{"formula": "Sr3Sn2", "sg": "P4/mbm, tetragonal", "xc": "r2SCAN meta-GGA", "nearest neighbours (Sn–Sn) [Å]": 2.94, "nearest neighbours (Sr–Sn) [Å]": 3.50}
{"formula": "BiCrF6", "sg": "R-3, rhombohedral", "xc": "r2SCAN+U", "effective density of valence states at 300 K [per cm³]": 2.5e+20, "distance to the next valence band of its spin [eV]": 0.14, "distance to the valence top of the other spin [eV]": 1.18}
{"formula": "chalcopyrite ZnGeSb2", "xc": "DFT (PBEsol)", "lowest optical phonon at the zone centre (negative if imaginary) [cm⁻¹]": 47.62}
{"formula": "La2BiO2(101)/K3AuO(110) interface", "xc": "r2SCAN+rVV10 with HSE06 band edges", "remark": "this method failed a lab check: a barrier's change between two metals on one substrate", "electron barrier [eV]": -0.0171, "hole barrier [eV]": 1.42}
{"formula": "HgSH", "sg": "P21/c, monoclinic", "xc": "r2SCAN+rVV10", "electron density of states mass [m_e]": 2.3, "effective density of conduction states at 300 K [per cm³]": 8.9e+19, "distance to the next conduction band [eV]": 0.00, "hole mass [m_e]": 0.43, "hole density of states mass [m_e]": 0.62, "effective density of valence states at 300 K [per cm³]": 1.2e+19}
{"formula": "LaScIr2Al", "sg": "I-4m2, tetragonal", "xc": "r2SCAN meta-GGA", "formation energy [eV per atom]": -0.94}
{"formula": "Ti2VC", "sg": "P63/mmc, hexagonal", "case": "neutral missing carbon atom, 32-atom cell, from the pure elements", "xc": "r2SCAN+rVV10", "remark": "doubtful: the cells may differ in a second way, such as a distortion that only some of them made, so their differences needn't come from the stated change", "formation energy [eV]": 2.08}
{"formula": "Sb5(PO4)6", "sg": "P1, triclinic", "xc": "r2SCAN shifted to the HSE06 gap", "refractive index at 589 nm (at 43° from c)": 1.80, "refractive index at 589 nm (at 55° from a)": 1.81, "refractive index at 589 nm (at 44° from b)": 1.86}